First-principles data

compound  symmetry  functional  result
TaSn2S3Se3  P3m1, trigonal  PBE+D3(BJ)  unit cell volume 202.7 Å³; number of atoms in the cell 9
CrNi3  P4/mmm, tetragonal  r2SCAN meta-GGA  cell volume (4 atoms) 42.17 Å³; volume per atom 10.54 Å³
HfCo3B  Pm-3m, cubic  N12-SX  cell volume V 55.65 Å³; number of formula units Z 1
MgNi11H6  P31m, trigonal  DFT (PBE)  volume of the unit cell 147.6 Å³; number of formula units Z 1
BaSr3Ir2  C2/m, monoclinic  r2SCAN+rVV10  cell volume V 919.2 Å³; number of formula units Z 4
Al2AsSb  P3m1, trigonal  PET-OMat-S (machine-learned potential)  unit cell volume 107.2 Å³; number of formula units Z 1
HfMnSb2  P-3m1, trigonal  r2SCAN meta-GGA  unit-cell volume 93.68 Å³; number of atoms in the cell 4
BaAgAs  P63/mmc, hexagonal  WC  unit cell volume 162.3 Å³; number of atoms in the cell 6; volume per atom 27.04 Å³
delafossite palladium cobaltate  R-3m, rhombohedral  r2SCAN+rVV10  unit cell volume (hexagonal axes, 12 atoms) 121.6 Å³; volume per atom 10.13 Å³
B2 RuZr  Pm-3m  DFT (PBEsol)  unit cell volume (2 atoms) 33.78 Å³; volume per atom 16.89 Å³
TaRu2Al5  I4/mmm, tetragonal  r2SCAN meta-GGA  volume of the conventional unit cell (16 atoms) 237.0 Å³; volume per atom 14.81 Å³
ZrNb2Ge2  P4/mbm, tetragonal  r2SCAN meta-GGA  volume of the conventional unit cell 175.2 Å³; number of formula units Z 2